According to DFT (PBE), NiPtCoFe [P2/m, monoclinic] has a conventional cell volume (Z = 1) of 50.35 Å³ and a volume per atom of 12.59 Å³.
At the DFT (r2SCAN) level, Cs2Zn(CO3)2 [I-42d] shows a volume of the unit cell (44 atoms) of 731.3 Å³.
According to PET-MAD-S 1.6 (machine-learned potential), D023 Al₃Zr [I4/mmm, tetragonal] has a unit cell volume (Z = 4) of 276.8 Å³.
At the r2SCAN+rVV10 level, BaAg2Hg2O4 [P4/nbm] shows a unit cell volume (18 atoms) of 321.7 Å³.
According to r2SCAN+rVV10, Ca₄BaTe₅ [P6₃/mmc, hexagonal] has a unit-cell volume of 678.8 Å³ and a number of atoms in the cell of 20.
At the DFT (PBEsol) level, Ga₂NSb [Pm, monoclinic] shows a conventional cell volume of 287.8 Å³ and a number of formula units Z of 4.
At the DFT (r2SCAN) level, In₃AlPAsSb₂ [Cm, monoclinic] shows a unit cell volume (16 atoms) of 471.5 Å³ and a volume per atom of 29.47 Å³.
At the r2SCAN+D3(BJ) level, NbWS₄ [P6̄m2, hexagonal] shows a conventional cell volume of 111.8 Å³, a number of atoms in the cell of 6 and a volume per atom of 18.63 Å³.
According to r2SCANh, GaMnFe₂ [Fm3̄m, cubic] has a unit cell volume (Z = 4) of 214.9 Å³.
According to DFT (PBE), Sn₃SiGe₄ [P4̄3m, cubic] has a volume of the conventional unit cell (8 atoms) of 222.1 Å³.
According to DFT (PBEsol), Co₂Nb [P6₃/mmc, hexagonal] has a unit-cell volume of 147.5 Å³ and a number of atoms in the cell of 12.
At the DFT (r2SCAN) level, PtLi₃H₆ [P3̄m1, trigonal] shows a cell volume (Z = 1) of 99.40 Å³.
According to DFT (r2SCAN), B1 CsCl has a cell volume V (Z = 4) of 343.3 Å³.
At the r2SCAN+U level, K2PbNi(NO2)6 [Fm-3] shows a unit cell volume (Z = 4) of 1179 Å³.
According to DFT (r2SCAN), RuZrN [P4/nmm, tetragonal] has a conventional cell volume of 84.42 Å³ and a number of formula units Z of 2.
At the DFT (r2SCAN) level, Fe2CoRhN [P4/mmm] shows a cell volume of 55.55 Å³ and a number of formula units Z of 1.
At the DFT (r2SCAN) level, AlCu₂Co₂ [I4/mmm, tetragonal] (remark: doubtful: it relaxed to a cell whose proportions differ from the given one's by over 8%) shows a unit-cell volume of 117.3 Å³, a number of atoms in the cell of 10 and a volume per atom of 11.73 Å³.
At the DFT (r2SCAN) level, LaAg10Al2 [Fmmm] shows a volume of the unit cell of 969.8 Å³, a number of formula units Z of 4 and a volume per atom of 18.65 Å³.
At the DFT (PBEsol) level, Hf₂ScKO₆ [Amm2, orthorhombic] shows a unit cell volume (Z = 2) of 270.8 Å³.
According to DFT (r2SCAN), antiperovskite InTi₃C has a cell volume V of 75.80 Å³ and a number of atoms in the cell of 5.
According to rev-vdW-DF2, AgNCS [P2₁/m, monoclinic] has a unit cell volume of 147.2 Å³, a number of atoms in the cell of 8 and a volume per atom of 18.40 Å³.
According to DFT (r2SCAN), GaInTe₂ [I222, orthorhombic] has a conventional cell volume of 495.9 Å³ and a number of atoms in the cell of 16.
According to HSEsol, SnInAu [P4/nmm, tetragonal] has a unit cell volume of 133.5 Å³, a number of formula units Z of 2 and a volume per atom of 22.26 Å³.
According to DFT (LDA), Fe₂KS₂ [I4/mmm, tetragonal] has a cell volume V (Z = 2) of 158.2 Å³.
According to DFT (PBEsol), TaGaO₄ [Pnc2, orthorhombic] has a unit cell volume of 127.6 Å³ and a number of formula units Z of 2.
At the MACE-MPA-0+D3(BJ) (machine-learned potential) level, CeOS [P3m1] shows a volume of the conventional unit cell (9 atoms) of 176.4 Å³.
At the DFT (r2SCAN) level, Ga₃AgY₂ [Cm, monoclinic] shows a unit cell volume of 246.6 Å³, a number of formula units Z of 2 and a volume per atom of 20.55 Å³.
At the rev-vdW-DF2 level, 3R-MoTe₂ [R3m, rhombohedral] shows a volume of the conventional unit cell (hexagonal axes, 9 atoms) of 229.4 Å³.
At the DFT (PBEsol) level, Pb2HfNbO6 [P4/mmm] shows a conventional cell volume (10 atoms) of 135.2 Å³ and a volume per atom of 13.52 Å³.
At the PET-OMAD-S (machine-learned potential) level, AlCaSi [Imma, orthorhombic] shows a volume of the conventional unit cell of 228.1 Å³ and a number of formula units Z of 4.
At the DFT (r2SCAN) level, BiLaO₂Se [I4mm, tetragonal] shows a volume of the unit cell (Z = 2) of 195.7 Å³.
At the PET-OMAD-S (machine-learned potential) level, In₃Ni₂ [P3̄m1, trigonal] shows a unit cell volume (5 atoms) of 86.82 Å³.